First-principles data

Sn<sub>2</sub>InLa in P4/mmm, No. 123 / DFT-r2SCAN / energy above the ground-state hull 0.0 meV per atom / crystal binding energy relative to isolated atoms 3.81 eV atom⁻¹ / DOS at E<sub>F</sub> 0.46 per eV per atom / bare linear specific-heat coefficient γ<sub>b</sub> 4.32 mJ/(mol K²) / crystallographic density D<sub>x</sub> 7.43 g/cm^3 / ΔH<sub>f</sub> (incl. SOC) -0.596 eV atom⁻¹
SrCe4S8 in C2/m / r2SCAN+rVV10 / energy above the ground-state hull 146 meV per atom / crystal binding energy relative to isolated atoms 5.52 eV atom⁻¹ / DOS at E<sub>F</sub> 1.62 per eV per atom / bare linear specific-heat coefficient γ<sub>b</sub> 49.7 mJ/(mol K²) / crystallographic density D<sub>x</sub> 3.75 g/cm^3
AgGa3Al4 in Imm2 / DFT-r2SCAN / energy above the ground-state hull 129 meV per atom / crystal binding energy relative to isolated atoms 3.10 eV atom⁻¹ / DOS at E<sub>F</sub> 0.35 per eV per atom / bare linear specific-heat coefficient γ<sub>b</sub> 6.56 mJ/(mol K²) / crystallographic density D<sub>x</sub> 5.06 g/cm^3
ScMg4Ag in P4/mmm / DFT-r2SCAN / energy above the ground-state hull 20 meV per atom / crystal binding energy relative to isolated atoms 2.38 eV atom⁻¹ / DOS at E<sub>F</sub> 0.55 per eV per atom / bare linear specific-heat coefficient γ<sub>b</sub> 7.80 mJ/(mol K²) / crystallographic density D<sub>x</sub> 3.26 g/cm^3
Pt<sub>5</sub>TiP in P4/mmm, No. 123 / DFT-r2SCAN / energy above the ground-state hull 4 meV per atom / crystal binding energy relative to isolated atoms 5.94 eV atom⁻¹ / DOS at E<sub>F</sub> 0.50 per eV per atom / bare linear specific-heat coefficient γ<sub>b</sub> 8.19 mJ/(mol K²) / crystallographic density D<sub>x</sub> 16.45 g/cm^3 / ΔH<sub>f</sub> (incl. SOC) -0.696 eV atom⁻¹
Pd<sub>15</sub>Mn<sub>4</sub>Sc in P4/mmm, No. 123 / DFT-r2SCAN / energy above the ground-state hull 5 meV per atom / crystal binding energy relative to isolated atoms 4.38 eV atom⁻¹ / DOS at E<sub>F</sub> 0.74 per eV per atom / bare linear specific-heat coefficient γ<sub>b</sub> 34.8 mJ/(mol K²) / crystallographic density D<sub>x</sub> 10.28 g/cm^3
Sr2CuAu4Ge3 in P-4m2 / DFT-r2SCAN / energy above the ground-state hull 18 meV per atom / crystal binding energy relative to isolated atoms 3.77 eV atom⁻¹ / DOS at E<sub>F</sub> 0.34 per eV per atom / bare linear specific-heat coefficient γ<sub>b</sub> 7.9 mJ/(mol K²) / crystallographic density D<sub>x</sub> 9.84 g/cm^3 / ΔH<sub>f</sub> (incl. SOC) -0.510 eV atom⁻¹
NbZr<sub>2</sub>Se<sub>6</sub> in C2/m, No. 12 / r2SCAN+rVV10 / energy above the ground-state hull 57 meV per atom / crystal binding energy relative to isolated atoms 5.21 eV atom⁻¹ / DOS at E<sub>F</sub> 0.33 per eV per atom / bare linear specific-heat coefficient γ<sub>b</sub> 7.02 mJ/(mol K²) / crystallographic density D<sub>x</sub> 5.55 g/cm^3
CuRu<sub>5</sub>Si<sub>4</sub> in P4/mmm, No. 123 / DFT-r2SCAN / energy above the ground-state hull 43 meV per atom / crystal binding energy relative to isolated atoms 5.89 eV atom⁻¹ / DOS at E<sub>F</sub> 0.58 per eV per atom / bare linear specific-heat coefficient γ<sub>b</sub> 13.7 mJ/(mol K²) / crystallographic density D<sub>x</sub> 9.09 g/cm^3
ZnNi<sub>2</sub>Sc<sub>4</sub> in R-3m, No. 166 / DFT-r2SCAN / energy above the ground-state hull 73 meV per atom / crystal binding energy relative to isolated atoms 4.17 eV atom⁻¹ / DOS at E<sub>F</sub> 0.63 per eV per atom / bare linear specific-heat coefficient γ<sub>b</sub> 10.50 mJ/(mol K²) / crystallographic density D<sub>x</sub> 4.75 g/cm^3
Th<sub>2</sub>CrN<sub>3</sub> in Immm, No. 71 / DFT-r2SCAN / energy above the ground-state hull 0.0 meV per atom / crystal binding energy relative to isolated atoms 6.57 eV atom⁻¹ / DOS at E<sub>F</sub> 0.12 per eV per atom / bare linear specific-heat coefficient γ<sub>b</sub> 1.74 mJ/(mol K²) / crystallographic density D<sub>x</sub> 10.55 g/cm^3 / ΔH<sub>f</sub> (incl. SOC) -1.608 eV atom⁻¹; vs lab value: density = 10.623 g/cm³ (U2CrN3 type, X-ray density)
SrLa2Co in R3m / DFT-r2SCAN / energy above the ground-state hull 79 meV per atom / crystal binding energy relative to isolated atoms 3.56 eV atom⁻¹ / DOS at E<sub>F</sub> 0.73 per eV per atom / bare linear specific-heat coefficient γ<sub>b</sub> 6.88 mJ/(mol K²) / crystallographic density D<sub>x</sub> 4.79 g/cm^3
Ta8VC4S8 in R-3m / DFT-r2SCAN / energy above the ground-state hull 9 meV per atom / crystal binding energy relative to isolated atoms 6.92 eV atom⁻¹ / DOS at E<sub>F</sub> 0.20 per eV per atom / bare linear specific-heat coefficient γ<sub>b</sub> 9.9 mJ/(mol K²) / crystallographic density D<sub>x</sub> 9.13 g/cm^3 / ΔH<sub>f</sub> (incl. SOC) -1.083 eV atom⁻¹
Ag<sub>2</sub>Pd<sub>8</sub>Ni in C2/m, No. 12 / DFT-r2SCAN / energy above the ground-state hull 23 meV per atom / crystal binding energy relative to isolated atoms 3.94 eV atom⁻¹ / DOS at E<sub>F</sub> 0.83 per eV per atom / bare linear specific-heat coefficient γ<sub>b</sub> 21.4 mJ/(mol K²) / crystallographic density D<sub>x</sub> 11.29 g/cm^3
Ga<sub>3</sub>Ni in Pnma, No. 62 / DFT-r2SCAN / energy above the ground-state hull 70 meV per atom / crystal binding energy relative to isolated atoms 3.50 eV atom⁻¹ / DOS at E<sub>F</sub> 0.28 per eV per atom / bare linear specific-heat coefficient γ<sub>b</sub> 2.64 mJ/(mol K²) / crystallographic density D<sub>x</sub> 7.59 g/cm^3
Ba2Zn3Ga in Fmmm / DFT-r2SCAN / energy above the ground-state hull 47 meV per atom / crystal binding energy relative to isolated atoms 2.17 eV atom⁻¹ / DOS at E<sub>F</sub> 0.92 per eV per atom / bare linear specific-heat coefficient γ<sub>b</sub> 13.02 mJ/(mol K²) / crystallographic density D<sub>x</sub> 5.22 g/cm^3
AgPdSc<sub>2</sub> in Fm-3m, No. 225 / DFT-r2SCAN / energy above the ground-state hull 13 meV per atom / crystal binding energy relative to isolated atoms 4.33 eV atom⁻¹ / DOS at E<sub>F</sub> 0.71 per eV per atom / bare linear specific-heat coefficient γ<sub>b</sub> 6.72 mJ/(mol K²) / crystallographic density D<sub>x</sub> 6.70 g/cm^3
Ga<sub>4</sub>PdIr<sub>3</sub>La<sub>2</sub> in P-4m2, No. 115 / DFT-r2SCAN / energy above the ground-state hull 4 meV per atom / crystal binding energy relative to isolated atoms 5.30 eV atom⁻¹ / DOS at E<sub>F</sub> 0.57 per eV per atom / bare linear specific-heat coefficient γ<sub>b</sub> 13.5 mJ/(mol K²) / crystallographic density D<sub>x</sub> 10.82 g/cm^3 / ΔH<sub>f</sub> (incl. SOC) -0.820 eV atom⁻¹
CaAc2Si2 in P4/mbm / DFT-r2SCAN / energy above the ground-state hull 0.0 meV per atom / crystal binding energy relative to isolated atoms 4.38 eV atom⁻¹ / DOS at E<sub>F</sub> 0.26 per eV per atom / bare linear specific-heat coefficient γ<sub>b</sub> 3.05 mJ/(mol K²) / crystallographic density D<sub>x</sub> 6.04 g/cm^3 / ΔH<sub>f</sub> (incl. SOC) -0.683 eV atom⁻¹
Hg<sub>2</sub>AcF<sub>8</sub> in I422, No. 97 / DFT-r2SCAN / energy above the ground-state hull 112 meV per atom / crystal binding energy relative to isolated atoms 3.50 eV atom⁻¹ / DOS at E<sub>F</sub> 0.83 per eV per atom / bare linear specific-heat coefficient γ<sub>b</sub> 21.4 mJ/(mol K²) / crystallographic density D<sub>x</sub> 6.76 g/cm^3 / ΔH<sub>f</sub> (incl. SOC) -2.455 eV atom⁻¹
GaFeMn in Pnma, No. 62 / DFT-r2SCAN / energy above the ground-state hull 13 meV per atom / crystal binding energy relative to isolated atoms 3.74 eV atom⁻¹ / DOS at E<sub>F</sub> 0.40 per eV per atom / bare linear specific-heat coefficient γ<sub>b</sub> 2.85 mJ/(mol K²) / crystallographic density D<sub>x</sub> 7.57 g/cm^3
Au<sub>3</sub>Sb in Pnma, No. 62 / DFT-r2SCAN / energy above the ground-state hull 69 meV per atom / crystal binding energy relative to isolated atoms 3.16 eV atom⁻¹ / DOS at E<sub>F</sub> 0.31 per eV per atom / bare linear specific-heat coefficient γ<sub>b</sub> 2.92 mJ/(mol K²) / crystallographic density D<sub>x</sub> 14.26 g/cm^3 / ΔH<sub>f</sub> (incl. SOC) 0.050 eV atom⁻¹
Zn<sub>3</sub>PtNi<sub>2</sub>La<sub>3</sub> in P-62m, No. 189 / DFT-r2SCAN / energy above the ground-state hull 54 meV per atom / crystal binding energy relative to isolated atoms 4.00 eV atom⁻¹ / DOS at E<sub>F</sub> 0.71 per eV per atom / bare linear specific-heat coefficient γ<sub>b</sub> 15.12 mJ/(mol K²) / crystallographic density D<sub>x</sub> 8.36 g/cm^3 / ΔH<sub>f</sub> (incl. SOC) -0.527 eV atom⁻¹
PuPdTlSe<sub>3</sub> in Cmcm, No. 63 / r2SCAN+rVV10 / energy above the ground-state hull 72 meV per atom / crystal binding energy relative to isolated atoms 4.09 eV atom⁻¹ / DOS at E<sub>F</sub> 0.51 per eV per atom / bare linear specific-heat coefficient γ<sub>b</sub> 7.20 mJ/(mol K²) / crystallographic density D<sub>x</sub> 8.82 g/cm^3 / ΔH<sub>f</sub> (incl. SOC) -0.982 eV atom⁻¹
CrMn<sub>2</sub>Na<sub>3</sub>Se<sub>6</sub> in C2/m, No. 12 / DFT-r2SCAN / energy above the ground-state hull 6 meV per atom / crystal binding energy relative to isolated atoms 3.40 eV atom⁻¹ / DOS at E<sub>F</sub> 0.32 per eV per atom / bare linear specific-heat coefficient γ<sub>b</sub> 8.9 mJ/(mol K²) / crystallographic density D<sub>x</sub> 4.61 g/cm^3
Sc<sub>3</sub>AsPO in P2<sub>1</sub>/m, No. 11 / DFT-r2SCAN / energy above the ground-state hull 103 meV per atom / crystal binding energy relative to isolated atoms 5.61 eV atom⁻¹ / DOS at E<sub>F</sub> 0.32 per eV per atom / bare linear specific-heat coefficient γ<sub>b</sub> 4.50 mJ/(mol K²) / crystallographic density D<sub>x</sub> 3.76 g/cm^3
Y2Cu3Ga4Al in P-4m2 / DFT-r2SCAN / energy above the ground-state hull 16 meV per atom / crystal binding energy relative to isolated atoms 4.02 eV atom⁻¹ / DOS at E<sub>F</sub> 0.32 per eV per atom / bare linear specific-heat coefficient γ<sub>b</sub> 7.5 mJ/(mol K²) / crystallographic density D<sub>x</sub> 6.52 g/cm^3
V<sub>2</sub>TaC<sub>2</sub> in R-3m, No. 166 / DFT-r2SCAN / energy above the ground-state hull 66 meV per atom / crystal binding energy relative to isolated atoms 7.10 eV atom⁻¹ / DOS at E<sub>F</sub> 0.49 per eV per atom / bare linear specific-heat coefficient γ<sub>b</sub> 5.70 mJ/(mol K²) / crystallographic density D<sub>x</sub> 9.21 g/cm^3 / ΔH<sub>f</sub> (incl. SOC) -0.591 eV atom⁻¹
PuCu6Al6 in Immm / DFT-r2SCAN / energy above the ground-state hull 0.0 meV per atom / crystal binding energy relative to isolated atoms 4.04 eV atom⁻¹ / DOS at E<sub>F</sub> 0.35 per eV per atom / bare linear specific-heat coefficient γ<sub>b</sub> 10.8 mJ/(mol K²) / crystallographic density D<sub>x</sub> 7.00 g/cm^3 / ΔH<sub>f</sub> (incl. SOC) -0.340 eV atom⁻¹
CaNi3Cu2 in P6/mmm / DFT-r2SCAN / energy above the ground-state hull 11 meV per atom / crystal binding energy relative to isolated atoms 4.06 eV atom⁻¹ / DOS at E<sub>F</sub> 0.71 per eV per atom / bare linear specific-heat coefficient γ<sub>b</sub> 10.08 mJ/(mol K²) / crystallographic density D<sub>x</sub> 6.90 g/cm^3
Zn4Al5 in I4/mmm / DFT-r2SCAN / energy above the ground-state hull 39 meV per atom / crystal binding energy relative to isolated atoms 2.61 eV atom⁻¹ / DOS at E<sub>F</sub> 0.35 per eV per atom / bare linear specific-heat coefficient γ<sub>b</sub> 7.38 mJ/(mol K²) / crystallographic density D<sub>x</sub> 4.75 g/cm^3
CaMg7Al5 in Imm2 / DFT-r2SCAN / energy above the ground-state hull 24 meV per atom / crystal binding energy relative to isolated atoms 2.53 eV atom⁻¹ / DOS at E<sub>F</sub> 0.37 per eV per atom / bare linear specific-heat coefficient γ<sub>b</sub> 11.4 mJ/(mol K²) / crystallographic density D<sub>x</sub> 2.11 g/cm^3